Computed values

Tl2FePuO8 (space group P-1) was studied in DFT (r2SCAN), where its effective mass mn* for electrons 18° away from [11̄1̄] equals 0.33 m0, its effective mass mn* for electrons 9° away from [011̄] equals 0.48 m0 and its effective mass mn* for electrons 20° away from [110] equals 1.8 m0.